First-principles data

Calculations on MnNiPt2O6 [Pbam] with PBE+U yield a unit-cell volume of 226.4 Å³ and a number of atoms in the cell of 20.
With HSE06+D3, we obtain for C26H10F2N4S2 [P-1] a unit cell volume of 505.9 Å³ and a number of atoms in the cell of 44.
With r²SCAN+rVV10, we obtain for Ag3ScCl6 [R-3] a unit cell volume (hexagonal axes, 30 atoms) of 692.1 Å³.
Calculations on B2 TiFe with SevenNet-0 (machine-learned potential) yield a cell volume V of 25.82 Å³ and a number of atoms in the cell of 2.
With r2SCAN, we obtain for Rb2CaMgF6 [Fm-3m] a unit-cell volume of 609.9 Å³, a number of formula units Z of 4 and a volume per atom of 15.25 Å³.
With PBEsol, we obtain for BiScO3 [Pm-3m] a volume of the conventional unit cell (5 atoms) of 65.34 Å³.
With r2SCAN, we obtain for CaLaFe4Pb4 [P4/mmm] a cell volume of 233.1 Å³, a number of formula units Z of 1 and a volume per atom of 23.31 Å³.
Calculations on Pb2SnS3 [Pmmn] with PET-MAD-S 1.6 (machine-learned potential) yield a cell volume V (Z = 2) of 318.9 Å³.
With LDA, we obtain for Pb31GeSe32 [R3m] a unit-cell volume (hexagonal axes) of 5265 Å³, a number of atoms in the cell of 192 and a volume per atom of 27.42 Å³.
With PET-OMAD-S (machine-learned potential), we obtain for ordered SrMgSi0.5Sn0.5 [P2_1/m] a unit-cell volume of 326.4 Å³, a number of atoms in the cell of 12 and a volume per atom of 27.20 Å³.
With r2SCAN, we obtain for Zr3RhCo2Ga3 [P-62m] a volume of the conventional unit cell (9 atoms) of 142.7 Å³ and a volume per atom of 15.85 Å³.
With LAK, we obtain for TaB12 [Fm-3m] a conventional cell volume (52 atoms) of 395.8 Å³.
With r2SCAN, we obtain for Ti4TaRu3Al2 [P4mm] a cell volume V (10 atoms) of 152.8 Å³ and a volume per atom of 15.28 Å³.
With PBEsol, we obtain for KMgBO3 [P6_3/mmc] a cell volume (Z = 2) of 131.7 Å³.
Calculations on La2Cu2S5 [P4_2/m] with HSE06 yield a volume of the conventional unit cell of 399.0 Å³ and a number of atoms in the cell of 18.
With r²SCAN+rVV10, we obtain for ordered Ga2Ge0.5Si0.5As2 [Imm2] a unit cell volume (20 atoms) of 444.2 Å³.
With PBEsol, we obtain for ZnCdS2 [P-4m2] a unit cell volume (4 atoms) of 87.47 Å³.
Calculations on Sn2GeSi2 [C2/m] with MACE-MPA-0 (machine-learned potential) yield a volume of the conventional unit cell of 525.7 Å³, a number of formula units Z of 4 and a volume per atom of 26.28 Å³.
With r²SCAN+U, we obtain for MgFeV(P2O7)2 [P1] a unit cell volume of 250.7 Å³ and a number of formula units Z of 1.
Calculations on SnGeC [P-3] with r2SCAN yield a volume of the unit cell of 1605 Å³ and a number of formula units Z of 24.
With r2SCAN, we obtain for SrMg4Ge2 [P42/mnm] a volume of the conventional unit cell of 321.6 Å³ and a number of atoms in the cell of 14.
With r²SCAN+rVV10, we obtain for Ba5B3N6 [Im-3m] a cell volume of 533.4 Å³ and a number of formula units Z of 2.
With r2SCAN, we obtain for Sc4SiSe3 [I4/mmm] a unit cell volume of 327.0 Å³, a number of atoms in the cell of 16 and a volume per atom of 20.44 Å³.
Calculations on Rb2LiAsF6 [Fm-3m] with HSE06 yield a unit cell volume of 600.1 Å³ and a number of formula units Z of 4.
Calculations on Sr2Bi2O5 [P2_1/c] with PBEsol yield a volume of the conventional unit cell of 304.5 Å³, a number of atoms in the cell of 18 and a volume per atom of 16.92 Å³.
Calculations on BaNi2Zn3Al6 [P6/mmm] with PBEsol yield a unit cell volume of 207.6 Å³ and a number of formula units Z of 1.
With r2SCAN, we obtain for InHf4S8 [R-3m] a unit cell volume (hexagonal axes, 39 atoms) of 1036 Å³.
Calculations on AuSn [P6/mmm] with HSE03 (remark: doubtful: it relaxed to a cell whose proportions differ from the given one's by over 8%) yield a unit cell volume (Z = 3) of 146.4 Å³ and a volume per atom of 24.39 Å³.
Calculations on Li3I2Br [Cmc2_1] with HSE06 yield a conventional cell volume (24 atoms) of 723.8 Å³.
With MACE-MPA-0 (machine-learned potential), we obtain for HfCSi2O8 [P3] a unit cell volume of 183.6 Å³, a number of atoms in the cell of 12 and a volume per atom of 15.30 Å³.
With PBEsol, we obtain for Li2Nb2O3Se3 [R3] a unit-cell volume (hexagonal axes, Z = 3) of 477.9 Å³ and a volume per atom of 15.93 Å³.
Calculations on RbPF6 [R-3] with r²SCAN0 yield a conventional cell volume (hexagonal axes) of 336.5 Å³, a number of formula units Z of 3 and a volume per atom of 14.02 Å³.